## BaIrGa4 (space group Pmma)
r²SCAN results
electrons per atom (filled shells, Ba 5p): 5.9
band centre from the Fermi level (filled shells, Ba 5p): -13.56 eV
electrons per atom (filled shells, Ir 5d): 8.1
band centre from the Fermi level (filled shells, Ir 5d): -3.17 eV
electrons per atom (filled shells, Ga 4s): 1.2
band centre from the Fermi level (filled shells, Ga 4s): -6.14 eV